Computed values

## ordered Rb$_{0.25}$K$_{0.5}$Na$_{0.25}$Cl (space group Cmcm)
r²SCAN+rVV10 results
electron density of states mass: 0.46 m_e
effective density of conduction states at 300 K: 7.7e+18 per cm³
distance to the next conduction band: 0.61 eV
hole mass: 14 m_e
hole density of states mass: 14 m_e
effective density of valence states at 300 K: 1.3e+21 per cm³

## C$_{21}$H$_{30}$AuF$_6$Sb (space group R3)
r²SCAN+rVV10 results
electron density of states mass: 2.4 m_e
effective density of conduction states at 300 K: 9.2e+19 per cm³
distance to the next conduction band: 0.96 eV
hole mass: 7.5 m_e
hole density of states mass: 8.9 m_e
effective density of valence states at 300 K: 6.6e+20 per cm³

## KNaTl2I4 (space group P2/m)
r²SCAN+rVV10 results
electron density of states mass: 0.66 m_e
effective density of conduction states at 300 K: 1.4e+19 per cm³
distance to the next conduction band: 0.26 eV
hole mass: 0.86 m_e
hole density of states mass: 0.89 m_e
effective density of valence states at 300 K: 2.1e+19 per cm³

## Ni$_5$O$_8$ (space group R$\bar{3}$m)
r²SCAN+U results
electron density of states mass: 1.9 m_e
effective density of conduction states at 300 K: 6.7e+19 per cm³
distance to the next conduction band of its spin: 0.15 eV
distance to the conduction bottom of the other spin: 0.02 eV
hole mass: 2.0 m_e
hole density of states mass: 2.8 m_e

## Ba$_5$P$_2$O$_2$ (space group Fmmm)
r²SCAN+rVV10 results
electron density of states mass: 0.40 m_e
effective density of conduction states at 300 K: 6.4e+18 per cm³
distance to the next conduction band: 0.22 eV
hole mass: 1.1 m_e
hole density of states mass: 2.6 m_e
effective density of valence states at 300 K: 1e+20 per cm³

## lanthanum gallate (space group Imma)
DFT-r2SCAN results
electron density of states mass: 0.44 m_e
effective density of conduction states at 300 K: 7.4e+18 per cm³
distance to the next conduction band: 0.47 eV
hole mass: 1.7 m_e
hole density of states mass: 4.2 m_e
effective density of valence states at 300 K: 2.2e+20 per cm³

## RbPtIrO$_6$ (space group P312)
DFT-r2SCAN results
electron density of states mass: 3.0 m_e
effective density of conduction states at 300 K: 1.3e+20 per cm³
distance to the next conduction band: 0.00 eV
hole mass: 11 m_e
hole density of states mass: 15 m_e
effective density of valence states at 300 K: 1.5e+21 per cm³

## Ba$_2$Ca$_2$P$_2$Se (space group I4/mmm)
r²SCAN+rVV10 results
electron density of states mass: 0.46 m_e
effective density of conduction states at 300 K: 7.8e+18 per cm³
distance to the next conduction band: 0.76 eV
hole mass: 0.70 m_e
hole density of states mass: 2.1 m_e
effective density of valence states at 300 K: 7.5e+19 per cm³